DFT results

- rocksalt YN, -3% uniaxial strain along [001]: HSE calculated E<sub>g</sub> 0.88 eV [measured: unstrained YN (Fm-3m): band gap = 1.5 eV]
- GaAs<sub>0.4375</sub>P<sub>0.5625</sub>/In<sub>0.0625</sub>Al<sub>0.875</sub>Ga<sub>0.0625</sub>P grown on AlP<sub>0.875</sub>Sb<sub>0.125</sub>(110): HSE06 + spin-orbit coupling CBO (In<sub>0.0625</sub>Al<sub>0.875</sub>Ga<sub>0.0625</sub>P − GaAs<sub>0.4375</sub>P<sub>0.5625</sub>) -0.535 eV, VBO (GaAs<sub>0.4375</sub>P<sub>0.5625</sub> − In<sub>0.0625</sub>Al<sub>0.875</sub>Ga<sub>0.0625</sub>P) 0.713 eV, calculated bandgap of GaAs<sub>0.4375</sub>P<sub>0.5625</sub> 1.999 eV, calculated bandgap of In<sub>0.0625</sub>Al<sub>0.875</sub>Ga<sub>0.0625</sub>P 2.178 eV
- Cd<sub>2</sub>P<sub>2</sub>O<sub>7</sub>(011) (space group P-1), half a layer of O termination above Cd, from the bulk band edges: r²SCAN VBM depth below vacuum 7.73 eV
- Cs<sub>2</sub>LiAl<sub>3</sub>F<sub>12</sub> (space group R-3m): r²SCAN calculated E<sub>g</sub> 8.32 eV
- Zr<sub>3</sub>In<sub>2</sub>N (space group P4<sub>1</sub>32): r²SCAN bulk elastic modulus 137 GPa
- Ca<sub>2</sub>Cu<sub>3</sub>As<sub>4</sub> (space group Ibam): r²SCAN average interband contribution to Im(ε) in the 800–2500 nm range 12
- AgAu<sub>14</sub>Al (space group P4/mmm): r²SCAN Re(ε) at 633 nm -13, ε<sub>2</sub> at 633 nm 3.7
- C4H4BrN2NaO3 (space group C2/c): r2SCAN+rVV10 single-axis rms displacement u<sub>rms</sub> (Na, 0 K) 0.069 angstrom, single-axis rms displacement u<sub>rms</sub> (C, 0 K) 0.062 angstrom, single-axis rms displacement u<sub>rms</sub> (O, 0 K) 0.074 angstrom, single-axis rms displacement u<sub>rms</sub> (N, 0 K) 0.068 angstrom, single-axis rms displacement u<sub>rms</sub> (H, 0 K) 0.138 angstrom, single-axis rms displacement u<sub>rms</sub> (Br, 0 K) 0.054 angstrom
- Sc<sub>2</sub>NiGa (space group Fm-3m): r²SCAN E<sub>f</sub> -0.55 eV/atom
- NiAl(110) on top of Ca-terminated CaTiO<sub>3</sub>(010): r2SCAN+rVV10 (remark: this method failed a lab check: a work of adhesion's change between two substrates) work of separation 1.14 J/m2, work of adhesion W<sub>ad</sub> (at most 2γ_metal) 1.14 J/m2, equilibrium wetting angle θ<sub>eq</sub> 116 deg
- ordered TiBr<sub>2</sub>I<sub>0.5</sub>Cl<sub>0.5</sub> (space group Pm): rVV10 bulk elastic modulus 17 GPa
- BaSr2MgBr8 (space group P2/m): r2SCAN+rVV10 V/N 35.2 Å^3/atom
- MgZnCuInS<sub>4</sub> (space group I-4): r2SCAN+D3(BJ)-ATM hole effective mass (harmonic mean over directions) 0.616 mₑ, highest Γ-point phonon frequency of the simulation cell 360.2 1/cm, enthalpy of mixing ΔH<sub>mix</sub> from the I-42m end members Mg<sub>2</sub>CuInS<sub>4</sub> and Zn<sub>2</sub>CuInS<sub>4</sub> 1.260 meV/atom
- Sc2PtPd (space group P4/mmm): HSE bulk elastic modulus 130 GPa
- Ca<sub>6</sub>MnN<sub>5</sub> (space group P6<sub>3</sub>/mcm), at 300 K: r²SCAN 50% thermal conductivity accumulation frequency at 100 nm grain size 102 1/cm, 90% thermal conductivity accumulation frequency at 100 nm grain size 242 1/cm
- ZnAlON (space group Pmc2<sub>1</sub>): PBEsol, with the gap widened to HSE06's optical dielectric constant ε<sub>∞</sub> with the gap opened to match HSE06 4.0, ε<sub>static</sub> (E<sub>g</sub> widened to the HSE06 value) 9.0
- RhTeBr (space group P2<sub>1</sub>/m): HSE06+D3 mean layer spacing 7.387 angstrom
- SnS<sub>2</sub> (space group R-3m), +1.6% biaxial strain in the (0001) plane, other dimensions held: r2SCAN+D3(BJ) lowest ω<sub>opt</sub>(Γ) (< 0 if imaginary) 21.85 1/cm
- Ba<sub>2</sub>PtSnO<sub>6</sub> (space group R-3m): HSE calculated E<sub>g</sub> 2.76 eV
- Ba2MgGa2As4 (space group C2/m): r2SCAN+rVV10 shear modulus 27.7 GPa, E-modulus 70.1 GPa, negative ratio of transverse to axial strain 0.26, mass density 5.36 g cm⁻³, hydrostatic bulk modulus 48.2 GPa, universal anisotropy index (5G_V/G<sub>R</sub> + K<sub>V</sub>/K<sub>R</sub> − 6) 0.62
- SiN<sub>2</sub> (space group Pa-3), N-site Ga (GaN), 1 in 32: GGA-PBEsol calculated maximum bandgap in the neighbourhood of the Fermi energy 2.270 eV, calculated HOMO-LUMO energy gap ΔE<sub>HL</sub> 0.408 eV
- C11H10Cu2I2N2S (space group P-1), Cu vacancy, site 2i at 0.43 0.41 0.08, in equilibrium with the phases into which the crystal would decompose: r2SCAN+rVV10 with HSE06 band edges defect formation energy E^f for a mid-gap Fermi level 0.53 eV
- ZrS<sub>2</sub>Br<sub>2</sub> (space group P-1): PET-OMAD-S+D3(BJ) (machine-learned potential) bulk elastic modulus 28 GPa
- Hf3Mn2Fe7 (space group R-3m): r²SCAN bulk elastic modulus 133 GPa